Rb2SiH5F [I4mm], (100) surface, 8.6 Å film by HLE17 => surface ionization energy 6.01 eV
orthorhombic La₂TiO₅, (001) face, terminated by O over La, from the bulk band edges by HSE => surface ionization energy 6.05 eV
CsCaInBr₆ [P312, no. 149], (112̄0) face, 10.8 Å thick film by HSE => surface ionization energy 7.39 eV
chalcopyrite In₀.₅Ga₀.₅As, (001) face, terminated by a half layer of As over InGa, from the bulk band edges by HSE => surface ionization energy 5.28 eV
NH4CoPO4·H2O [Pmn21], (100) surface, ending in O over 2 H, from the bulk band edges by r²SCAN+U+rVV10 => surface ionization energy 6.12 eV
OsBr₄ [Pbca, no. 61], (011) face, terminated by Br over Br, OsBr₃ and OsBr₃, from the bulk band edges by r²SCAN+rVV10 => surface ionization energy 6.14 eV
Sr₂AuN [R3m, no. 160], (112̄0) face, 5.7 Å thick film by GGA-PBEsol => surface ionization energy 2.71 eV
MgIn2F4 [C2/c], (010) surface, ending in 2 In over 2 F and MgF2, from the bulk band edges by r²SCAN => surface ionization energy 4.43 eV
chalcopyrite ZnSiP2 [I-42d], (001) surface, ending in half a plane of P over ZnSi, from the bulk band edges by r²SCAN => surface ionization energy 5.92 eV
CsSCN [Pnma, no. 62], (001) face, terminated by S over Cs, from the bulk band edges by r²SCAN+rVV10 => surface ionization energy 5.68 eV
ordered Hg₀.₂₅Zn₀.₇₅S [Pmn2₁, no. 31], (100) face, terminated by HgZnS₂ over S, from the bulk band edges by r²SCAN => surface ionization energy 6.03 eV
ordered ZnTe₀.₈Se₀.₂ [P3m1, no. 156], (101̄0) face, terminated by Zn₅Te₅ over Zn₅Te₃Se₂, from the bulk band edges by r²SCAN+rVV10 => surface ionization energy 5.33 eV
Si₇C [I4̄2m, no. 121], (100) face, 10.3 Å thick film by r²SCAN => surface ionization energy 4.90 eV
Ca₂Pb [Pnma, no. 62], (100) face, 14.7 Å thick film by GGA-PBEsol => surface ionization energy 2.78 eV
Cs₂HgO₂ [I4/mmm, no. 139], (101) face, terminated by Cs over O, from the bulk band edges by r²SCAN+rVV10 => surface ionization energy 3.18 eV
NaCuZr₂F₁₁ [P1̄, no. 2], (010) face, terminated by CuF₂ over F, from the bulk band edges by r²SCAN => surface ionization energy 8.20 eV